Q: What does HSE06 give for FeMoO4Cl in P4/nmm?
A: The total magnetic moment per atom is 0.00 μ_B/atom.

Q: What does r²SCAN+rVV10 give for rhombohedral LaZr₄Se₈ in R3̄m, no. 166?
A: The average volume of lanthanum atoms by Bader partitioning is 21.9 Å3, the average volume of zirconium atoms by Bader partitioning is 13.9 Å3 and the average volume of selenium atoms by Bader partitioning is 33.5 Å3.

Q: What does r2SCAN give for trigonal NbTi₂SiC₄ in P3m1, no. 156?
A: The average volume per atom is 12.6 Å3/atom.

Q: What does r2SCAN give for monoclinic Pd₆Au₃Sb in P2₁/m, no. 11?
A: The principal component of the electric field gradient at the antimony site is -8.26 ×10²¹ V/m², the Sb quadrupolar asymmetry parameter ηQ is 0.97, the absolute value of the nuclear quadrupole coupling constant of antimony is 109 MHz and the maximum antimony nuclear quadrupole resonance (NQR) frequency is 28.8 MHz.

Task: estimate the r2SCAN result for Mg2Ag3Ga in Cmmm.
Answer: absolute value of the nuclear quadrupole coupling constant of gallium 16.6 MHz and maximum gallium nuclear quadrupole resonance (NQR) frequency 8.34 MHz

Q: What does r²SCAN+rVV10 give for monoclinic C₈H₁₃I₂NO in P2₁, no. 4?
A: The 2p orbital population per N atom (occupied states) is 3.6, the N 2p-band center vs. VBM (occupied states) is -7.41 eV, the 5p orbital population per I atom (occupied states) is 5.3 and the I 5p-band center vs. VBM (occupied states) is -0.78 eV.

Q: What does r2SCAN give for InAs3 in R-3m?
A: The Im ε_inter at ħω = 3 eV is 21 and the Im ε_inter at ħω = 5 eV is 9.0.

Task: estimate the r2SCAN result for the (010) monoclinic AgGeSiP₃ surface in Cm, no. 8 (remark: on (010), nearest to Ge and P).
Answer: r2SCAN E_act for surface dissociation of H₂ (gas-phase initial state) 0.136 eV and H₂ dissociation TS energy (r2SCAN) 0.14 eV